| Formula | Space group | Theory | Result |
|---|---|---|---|
| ZrAgCu | P-6m2 | MACE-MPA-0 (machine-learned potential) | conventional cell volume 52.15 Å³; number of formula units Z 1 |
| ScBrI2 | C2/m | rVV10 | unit cell volume (Z = 4) 561.8 Å³; volume per atom 35.11 Å³ |
| AlBN2 | R3m | PBEsol | volume of the conventional unit cell (hexagonal axes, Z = 3) 98.44 Å³ |
| SnGe | P6_3mc | PET-MAD-S 1.6 (machine-learned potential) | unit cell volume (4 atoms) 116.2 Å³ |